r2SCAN predicts that Ir2Cu2Zn3 (P-1) has an electric field gradient (EFG) Vzz at copper nuclei of 1.49 ×10²¹ V/m², a ηQ(Cu) of 0.50, an abs(CQ) for Cu of 7.92 MHz and a highest nuclear quadrupole resonance frequency of copper of 4.12 MHz. r²SCAN+rVV10 predicts that BaAgAs (I4_1md) has an electric field gradient (EFG) Vzz at barium nuclei of -6.01 ×10²¹ V/m², a ηQ(Ba) of 0.58, an abs(CQ) for Ba of 34.3 MHz, a highest nuclear quadrupole resonance frequency of barium of 18.1 MHz, an electric field gradient (EFG) Vzz at silver nuclei of 22.4 ×10²¹ V/m² and a ηQ(Ag) of 0.00. r2SCAN gives SrAu8Al4 (I4/mmm) an electric field gradient (EFG) Vzz at strontium nuclei of 3.97 ×10²¹ V/m², a ηQ(Sr) of 0.00, an abs(CQ) for Sr of 29.2 MHz, a highest nuclear quadrupole resonance frequency of strontium of 4.87 MHz, an electric field gradient (EFG) Vzz at aluminum nuclei of 0.88 ×10²¹ V/m² and a ηQ(Al) of 0.91. r2SCAN predicts that Y2Rh3Zn (R-3m) has an electric field gradient (EFG) Vzz at yttrium nuclei of 1.64 ×10²¹ V/m², a ηQ(Y) of 0.00, an electric field gradient (EFG) Vzz at rhodium nuclei of 9.98 ×10²¹ V/m², a ηQ(Rh) of 0.96, an electric field gradient (EFG) Vzz at zinc nuclei of -5.80 ×10²¹ V/m² and a ηQ(Zn) of 0.00. r2SCAN predicts that YPt10Bi (Pmmm) has an electric field gradient (EFG) Vzz at yttrium nuclei of 9.73 ×10²¹ V/m², a ηQ(Y) of 0.04, an electric field gradient (EFG) Vzz at bismuth nuclei of 52.6 ×10²¹ V/m², a ηQ(Bi) of 0.03, an abs(CQ) for Bi of 537 MHz and a highest nuclear quadrupole resonance frequency of bismuth of 89.5 MHz. r2SCAN predicts that Ca3Rh4Sn4 (I-43m) has an electric field gradient (EFG) Vzz at calcium nuclei of -5.34 ×10²¹ V/m², a ηQ(Ca) of 0.00, an abs(CQ) for Ca of 5.27 MHz, a highest nuclear quadrupole resonance frequency of calcium of 1.13 MHz, an electric field gradient (EFG) Vzz at rhodium nuclei of -2.71 ×10²¹ V/m² and a ηQ(Rh) of 0.00. r2SCAN gives NiPd4Al5 (P4/mmm) an electric field gradient (EFG) Vzz at nickel nuclei of -0.63 ×10²¹ V/m², a ηQ(Ni) of 0.00, an abs(CQ) for Ni of 2.45 MHz and a highest nuclear quadrupole resonance frequency of nickel of 1.23 MHz. r²SCAN+rVV10 gives Ba4H4ICl3 (P4mm) an electric field gradient (EFG) Vzz at iodine nuclei of 1.64 ×10²¹ V/m², a ηQ(I) of 0.00, an abs(CQ) for I of 27.2 MHz and a highest nuclear quadrupole resonance frequency of iodine of 8.16 MHz. r2SCAN predicts that ZrTi3As2 (I4mm) has an electric field gradient (EFG) Vzz at zirconium nuclei of -6.80 ×10²¹ V/m², a ηQ(Zr) of 0.00, an abs(CQ) for Zr of 28.9 MHz and a highest nuclear quadrupole resonance frequency of zirconium of 8.68 MHz. r²SCAN+rVV10 predicts that C9H25NOPbSi2 (P-1) has an electric field gradient (EFG) Vzz at nitrogen nuclei of -3.51 ×10²¹ V/m², a ηQ(N) of 0.14, an abs(CQ) for N of 1.73 MHz, a highest nuclear quadrupole resonance frequency of nitrogen of 1.36 MHz, an electric field gradient (EFG) Vzz at lead nuclei of -51.4 ×10²¹ V/m² and a ηQ(Pb) of 0.75. r²SCAN+rVV10 gives LaPS4 (P21/c) an electric field gradient (EFG) Vzz at lanthanum nuclei of 5.99 ×10²¹ V/m², a ηQ(La) of 0.71, an abs(CQ) for La of 29.8 MHz, a highest nuclear quadrupole resonance frequency of lanthanum of 6.05 MHz, an electric field gradient (EFG) Vzz at phosphorus nuclei of -1.87 ×10²¹ V/m² and a ηQ(P) of 0.84. r²SCAN+rVV10 predicts that YSn2Te4 (Cmcm) has an electric field gradient (EFG) Vzz at yttrium nuclei of 6.98 ×10²¹ V/m², a ηQ(Y) of 0.46, an electric field gradient (EFG) Vzz at tin nuclei of -6.42 ×10²¹ V/m² and a ηQ(Sn) of 0.22.